Calculated properties

- monoclinic Rb5Pu2F12 (space group C2/m, No. 12): r2SCAN meta-GGA energy above the convex hull 15 meV/atom, atomization energy per atom 4.58 eV/atom, density of states at the Fermi level 0.54 per eV per atom, bare Sommerfeld coefficient 24.3 mJ/(mol K²), density 5.03 g/cm3, formation enthalpy with spin-orbit coupling -3.488 eV/atom
- tetragonal ZrFe4Zn8 (space group I4/mmm, No. 139): r2SCAN meta-GGA energy above the convex hull 97 meV/atom, atomization energy per atom 2.82 eV/atom, density of states at the Fermi level 0.61 per eV per atom, bare Sommerfeld coefficient 18.6 mJ/(mol K²), density 7.59 g/cm3